Calculated properties

Crystal  Symmetry  Method  Result
tetragonal Ta₅Re  P4/mmm  r²SCAN  unit-cell volume (Z = 1) 104.2 Å³
tetragonal Ni₃RhPt₂  P4/mmm  r²SCAN  unit-cell volume (6 atoms) 77.46 Å³; volume per atom 12.91 Å³
alpha-Zr₂N₂S  -  PET-OMat-S+D3(BJ) (machine-learned potential)  unit-cell volume (Z = 1) 71.48 Å³
perovskite lutetium nickelate  Pnma  r²SCAN  unit-cell volume (Z = 4) 204.0 Å³
cubic rhenium trioxide (ReO₃)  Fd-3m  GGA-PBE  unit-cell volume (Z = 16) 1073 Å³
trigonal NiIn₂Se₄  P-3m1  r2SCAN+rVV10  unit-cell volume 177.9 Å³; number of formula units Z 1
half-Heusler LiCdP  -  r²SCAN  unit-cell volume 226.0 Å³; number of formula units Z 4
Sc2GeSe  R-3m  r²SCAN  unit-cell volume (hexagonal axes) 250.8 Å³; number of formula units Z 3
rhombohedral Cd₃HgSeTe₃  R3m  Stillinger-Weber (force field)  unit-cell volume (hexagonal axes) 775.4 Å³; number of formula units Z 3
cubic IrSn₂  Fm-3m  PET-OMAD-S (machine-learned potential)  unit-cell volume 254.5 Å³; number of atoms in the cell 12
rhombohedral BaCu₂Sn  R-3m  GGA-PBEsol  unit-cell volume (hexagonal axes) 288.0 Å³; number of formula units Z 3; volume per atom 24.00 Å³
Mg2NF  Fd-3m  SCAN+rVV10  unit-cell volume 692.0 Å³; number of formula units Z 16
SrCuW2O8  P-1  r²SCAN  unit-cell volume 163.1 Å³; number of atoms in the cell 12
cubic Ba₂FeOsO₆  Fm-3m  GGA-PBE  unit-cell volume 532.8 Å³; number of atoms in the cell 40
monoclinic ZnAl₂Te₂Se₂  C2  r2SCAN+rVV10  unit-cell volume (14 atoms) 380.4 Å³
In3P2As  Cm  r²SCAN  unit-cell volume 638.5 Å³; number of formula units Z 4
tetragonal Al₂B₃N₅  I-4m2  r²SCAN  unit-cell volume 151.1 Å³; number of atoms in the cell 20
tetragonal Ba₂LaTaO₆  P4/mmm  MACE-MPA-0 (machine-learned potential)  unit-cell volume 170.7 Å³; number of formula units Z 1
orthorhombic KU₂Se₆  Immm  GGA-PBE  unit-cell volume 497.0 Å³; number of formula units Z 2
triclinic rhenium ditelluride (ReTe₂)  P-1  r2SCAN+rVV10  unit-cell volume 311.8 Å³; number of formula units Z 4
hexagonal cadmium(II) sulfide (CdS)  P6₃mc  GGA-PBEsol  unit-cell volume 790.5 Å³; number of formula units Z 16
tetragonal SbGa₂N₂As  I-4m2  PBE+D3(BJ)  unit-cell volume (Z = 2) 211.9 Å³
monoclinic LiMgGaAlPbBi  Pm  r²SCAN  unit-cell volume (72 atoms) 1747 Å³; volume per atom 24.26 Å³
FeCo2MnNi4  P-4m2  MACE-MPA-0 (machine-learned potential)  unit-cell volume 90.71 Å³; number of atoms in the cell 8; volume per atom 11.34 Å³
tetragonal Ag₂HgO₂  P4₃2₁2  r²SCAN  unit-cell volume 324.0 Å³; number of atoms in the cell 20; volume per atom 16.20 Å³
BaPdO3  P63/mmc  MACE-MPA-0 (machine-learned potential)  unit-cell volume (Z = 2) 154.2 Å³
Sn2CGe  R3m  MACE-MPA-0 (machine-learned potential)  unit-cell volume (hexagonal axes, Z = 3) 266.8 Å³
orthorhombic KCu₄Cl₇  Pmn2₁  r2SCAN+U+rVV10  unit-cell volume 540.5 Å³; number of atoms in the cell 24; volume per atom 22.52 Å³
monoclinic LiV₂O₃  C2/m  r2SCAN+U  unit-cell volume (Z = 2) 109.4 Å³
trigonal PbSiCSn  P3m1  PET-OMat-S (machine-learned potential)  unit-cell volume 90.17 Å³; number of formula units Z 1; volume per atom 22.54 Å³
Hf2WN3  Immm  r²SCAN  unit-cell volume 133.3 Å³; number of atoms in the cell 12
tetragonal copper gallium telluride (CuGaTe₂)  P4/mmm  PET-MAD-S 1.6 (machine-learned potential)  unit-cell volume (4 atoms) 91.08 Å³